Calculations on CeAu2Si2 (I4/mmm) with PBE yield a unit cell volume of 192.6 Å³ and a number of formula units Z of 2.
Calculations on Na3NbO4 (P21) with r2SCAN yield a cell volume V of 232.3 Å³ and a number of formula units Z of 2.
With LDA, we obtain for rhombohedral SrHfP₂ (R-3m) a volume of the conventional unit cell (hexagonal axes, Z = 3) of 256.5 Å³.
Calculations on orthorhombic LiBaSr₂Sc₂GaAs₂O₅ (Cmme) with r2SCAN yield a volume of the conventional unit cell of 943.0 Å³ and a number of formula units Z of 4.
With HSE06, we obtain for monoclinic AgCu₈ (C2/m) a unit cell volume (18 atoms) of 227.8 Å³.
Calculations on osbornite (TiN) with PBE yield a cell volume V (Z = 4) of 76.72 Å³.
Calculations on cubic Ag₃Ge (Pm-3m) with LDA yield a cell volume V of 65.07 Å³ and a number of formula units Z of 1.
With r2SCAN+rVV10, we obtain for monoclinic ZrVTe₄ (P2/m) a volume of the conventional unit cell (Z = 13) of 2236 Å³.
With SCAN, we obtain for orthorhombic Nb₂NiSi₂ (Immm) a conventional cell volume (Z = 2) of 141.2 Å³ and a volume per atom of 14.12 Å³.
Calculations on rhombohedral PbSnSSe (R3m) with PBE yield a volume of the unit cell (hexagonal axes) of 327.4 Å³ and a number of atoms in the cell of 12.
With r2SCAN, we obtain for tetragonal GeSb₂S₄ (I-4m2) a unit cell volume (14 atoms) of 322.5 Å³ and a volume per atom of 23.04 Å³.
Calculations on tetragonal TiV₃ (P4/nmm) with r2SCAN yield a unit cell volume (8 atoms) of 117.8 Å³.
With GAM, we obtain for MgLa2SiS6 (R-3) a unit-cell volume (hexagonal axes) of 638.0 Å³, a number of atoms in the cell of 30 and a volume per atom of 21.27 Å³.
Calculations on rhombohedral ScNb₃O₆ (R-3) with HSE06 yield a volume of the conventional unit cell (hexagonal axes) of 814.2 Å³, a number of formula units Z of 6 and a volume per atom of 13.57 Å³.
Calculations on CuMgO2 (C2/m) with r2SCAN yield a volume of the conventional unit cell of 78.00 Å³, a number of atoms in the cell of 8 and a volume per atom of 9.750 Å³.
Calculations on rhombohedral Pb₄Sn₃Te₇ (R3m) with r2SCAN yield a conventional cell volume (hexagonal axes, Z = 3) of 1420 Å³.
Calculations on rhombohedral ZnInPTe (R3m) with PBEsol yield a volume of the conventional unit cell (hexagonal axes, Z = 3) of 317.8 Å³.
With HSE06, we obtain for tetragonal Hf₄CoAg (P4/mmm) a volume of the conventional unit cell of 117.9 Å³ and a number of formula units Z of 1.
With r2SCAN+D4, we obtain for orthorhombic Cd₂SnO₄ (Pbam) a conventional cell volume of 176.1 Å³, a number of atoms in the cell of 14 and a volume per atom of 12.58 Å³.
Calculations on Cd4SnSe3Te2 (R3m) with PET-OMAD-S (machine-learned potential) yield a volume of the unit cell (hexagonal axes, 30 atoms) of 748.2 Å³ and a volume per atom of 24.94 Å³.
With r2SCAN, we obtain for tetragonal Ti₂NbMo₂Cu₃ (P4/mmm) a cell volume (Z = 1) of 117.1 Å³.
Calculations on BiBO3 (R-3) with r2SCAN yield a unit cell volume (hexagonal axes, Z = 18) of 1681 Å³.
Calculations on tetragonal TiCrAl₆ (P4/mmm) with r2SCAN yield a unit-cell volume (8 atoms) of 121.8 Å³.
With PBEsol, we obtain for cubic LiOsSn₂O₆ (Fm-3m) a unit cell volume (40 atoms) of 468.6 Å³.
Calculations on cubic Au₃Ge (Pm-3m) with LDA yield a conventional cell volume (4 atoms) of 68.47 Å³.
Calculations on Rb3Bi2(PO4)3 (Ia-3d) with r2SCAN yield a volume of the unit cell of 2378 Å³ and a number of atoms in the cell of 160.
With PBEsol, we obtain for tetragonal Ga₂BAs₃ (I-4m2) a volume of the unit cell (Z = 2) of 235.6 Å³ and a volume per atom of 19.63 Å³.
With SevenNet-0 (machine-learned potential), we obtain for orthorhombic Ag₅Pt (Cmmm) a cell volume V (12 atoms) of 210.0 Å³.
Calculations on cubic Mn₃Si (Pm-3m) with PBEsol yield a unit cell volume of 44.30 Å³ and a number of formula units Z of 1.
With optB88-vdW, we obtain for Nb2WC2 (R3m) a unit cell volume (hexagonal axes) of 188.9 Å³, a number of formula units Z of 3 and a volume per atom of 12.59 Å³.
With LDA, we obtain for trigonal Zr₂S₃Te (P3m1) a unit-cell volume of 139.1 Å³ and a number of formula units Z of 1.
With rVV10, we obtain for monoclinic GaSiTe₃ (C2/m) a unit-cell volume (20 atoms) of 609.9 Å³ and a volume per atom of 30.49 Å³.